cubic perovskite BTO; r2SCAN meta-GGA; conduction-band effective mass 0.73 mₑ; vs experiment: BaTiO3 (phase not stated): electron mass 10 m_e (smallest effective mass, slightly oxygen-deficient)
CdMgK<sub>2</sub>As<sub>2</sub> (P-4m2, No. 115); r2SCAN+rVV10; conduction-band effective mass 0.14 mₑ
HfRbF<sub>5</sub> (Cmce, No. 64); r2SCAN meta-GGA; conduction-band effective mass 2.70 mₑ
CuRb<sub>2</sub>AsCl<sub>6</sub> (Fm-3m, No. 225); r2SCAN+rVV10; conduction-band effective mass 0.36 mₑ
CsBaAsS4 (Pnma); r2SCAN+rVV10; conduction-band effective mass 0.66 mₑ
Sn<sub>2</sub>ZrS<sub>5</sub>Se (P3m1, No. 156); rVV10; conduction-band effective mass 0.55 mₑ
PuCeSrN<sub>3</sub> (P2<sub>1</sub>/m, No. 11); r2SCAN meta-GGA; conduction-band effective mass 10.00 mₑ
C<sub>10</sub>H<sub>13</sub>ClN<sub>4</sub>O<sub>5</sub>S<sub>2</sub> (P-1, No. 2); r2SCAN+rVV10; conduction-band effective mass 7.80 mₑ
KCaN<sub>3</sub>H<sub>6</sub> (P2<sub>1</sub>/c, No. 14); r2SCAN meta-GGA; conduction-band effective mass 0.49 mₑ
monoclinic Hg3AsClI2 (Pm, No. 6); PBEsol+SOC (remark: doubtful: the gap is so narrow that the bands may be inverted); conduction-band effective mass 0.06 mₑ
Ba<sub>2</sub>Ge<sub>5</sub>N<sub>8</sub> (Pmn2<sub>1</sub>, No. 31); r2SCAN meta-GGA; conduction-band effective mass 0.29 mₑ
SnPb<sub>7</sub>Te<sub>8</sub> (Fm-3m, No. 225); DFT (PBEsol) (remark: doubtful: the gap is so narrow that the bands may be inverted); conduction-band effective mass 0.11 mₑ
AlRhVHf (F-43m, No. 216); r2SCAN meta-GGA; conduction-band effective mass 1.10 mₑ
SnOsTaLi (F-43m, No. 216); r2SCAN meta-GGA; conduction-band effective mass 0.42 mₑ
PtSi<sub>2</sub>O<sub>4</sub> (P2<sub>1</sub>/c, No. 14), under uniaxial strain of -3% in the [100] direction; rev-vdW-DF2; conduction-band effective mass 0.65 mₑ
Mg<sub>3</sub>Hg<sub>2</sub>S<sub>4</sub>Se (I-4m2, No. 119); r2SCAN meta-GGA; conduction-band effective mass 0.20 mₑ
BaLi<sub>2</sub>GeSe<sub>2</sub>S<sub>2</sub> (C2, No. 5); r2SCAN meta-GGA; conduction-band effective mass 0.44 mₑ
La2CuInS5 (Pnma); r2SCAN meta-GGA; conduction-band effective mass 0.71 mₑ
ReSrF<sub>6</sub> (R-3, No. 148); r2SCAN meta-GGA (remark: doubtful); conduction-band effective mass 3.96 mₑ
RhFrH<sub>4</sub> (C2/c, No. 15); r2SCAN meta-GGA; conduction-band effective mass 0.57 mₑ
K6HF5 (C2/m); r2SCAN meta-GGA; conduction-band effective mass 1.80 mₑ
KNbO3 (Pm-3m), at 4 GPa; WC; conduction-band effective mass 0.38 mₑ
Ge<sub>2</sub>SeTe, 2D sheet, uniaxially strained by +3% along a shortest lattice vector, transverse dimensions unchanged; HSE12s; conduction-band effective mass 0.11 mₑ
strontium gallate (SrGa<sub>2</sub>O<sub>4</sub>) (Fd-3m, No. 227); SOGGA11; conduction-band effective mass 0.36 mₑ
CaCuTiP<sub>3</sub>O<sub>12</sub> (R3c, No. 161); r2SCAN meta-GGA; conduction-band effective mass 8.70 mₑ
pseudobrookite-type aluminium titanate, +1.2% isotropic strain within the (001) plane; r2SCAN meta-GGA; conduction-band effective mass 2.77 mₑ
zinc-blende BeSe (F-43m), -3% biaxial strain in the (111) plane, other dimensions held; r2SCAN meta-GGA; conduction-band effective mass 0.34 mₑ
monoclinic Bi<sub>5</sub>O<sub>7</sub>I; r2SCAN+rVV10; conduction-band effective mass 1.10 mₑ
magnesium imide (MgNH) (P6/m, No. 175); r2SCAN meta-GGA; conduction-band effective mass 0.40 mₑ
C<sub>16</sub>H<sub>15</sub>N<sub>3</sub>S<sub>2</sub> (P-1, No. 2); r2SCAN+rVV10; conduction-band effective mass 4.70 mₑ
In<sub>5</sub>P<sub>2</sub>As<sub>3</sub> (I-4m2, No. 119); PBEsol+D3(BJ) (remark: doubtful: the gap is so narrow that the bands may be inverted); conduction-band effective mass 0.02 mₑ
Ag<sub>2</sub>CdC<sub>2</sub>O<sub>6</sub> (P-3, No. 147); r2SCAN+rVV10; conduction-band effective mass 0.53 mₑ